Computed values

With MACE-MPA-0 (machine-learned potential), we obtain for YInSSe (space group R3m, no. 160) a unit-cell volume (hexagonal axes) of 341.0 Å³, a number of atoms in the cell of 12 and a volume per atom of 28.42 Å³.
Calculations on B20 NiSi (space group P213, no. 198) with SevenNet-l3i5 (machine-learned potential) yield a conventional cell volume of 91.74 Å³ and a number of formula units Z of 4.
With r2SCAN+rVV10, we obtain for Na2CoScO4 (space group P2/m, no. 10) a unit cell volume (Z = 1) of 82.64 Å³.
Calculations on LaMg2AuSn (space group I4mm, no. 107) with r²SCAN yield a cell volume (10 atoms) of 248.3 Å³ and a volume per atom of 24.83 Å³.
With RPBE+D3, we obtain for SnO2 (space group P3221, no. 154) a volume of the unit cell of 156.5 Å³ and a number of formula units Z of 3.
With r²SCAN, we obtain for Ni5Ag (space group Cmmm) a volume of the conventional unit cell (Z = 2) of 139.5 Å³ and a volume per atom of 11.63 Å³.
Calculations on CaLa2SnO6 (space group R-3, no. 148) with SG4 yield a cell volume (hexagonal axes, Z = 3) of 432.2 Å³.
With r²SCAN, we obtain for TlPbIrO4 (space group Imma) a unit cell volume (Z = 4) of 447.7 Å³.
With GGA-PBEsol, we obtain for Lu2CH2 (space group I-4m2, no. 119) a unit-cell volume (Z = 2) of 192.9 Å³.
Calculations on NiCu7In4 (space group P-3m1, no. 164) with r²SCAN yield a conventional cell volume (Z = 1) of 175.1 Å³ and a volume per atom of 14.59 Å³.
Calculations on KAlSTe (space group I212121, no. 24) with r²SCAN yield a cell volume V (Z = 4) of 494.1 Å³.
Calculations on TlFeSn2O6 (space group P4mm) with PBE+U yield a cell volume of 149.2 Å³, a number of formula units Z of 1 and a volume per atom of 14.92 Å³.
Calculations on YAgTiS4 (space group Imma) with PET-OMat-S (machine-learned potential) yield a unit-cell volume (Z = 4) of 624.6 Å³.
Calculations on Cu3Pt (space group Imm2) with GGA-PBEsol yield a cell volume (8 atoms) of 99.60 Å³.
With GGA-PBE, we obtain for SrSi2 (space group P6/mmm, no. 191) a cell volume V of 68.71 Å³, a number of formula units Z of 1 and a volume per atom of 22.90 Å³.
Calculations on Lu3Si2 (space group P4/mbm, no. 127) with r²SCAN yield a unit cell volume of 216.4 Å³ and a number of atoms in the cell of 10.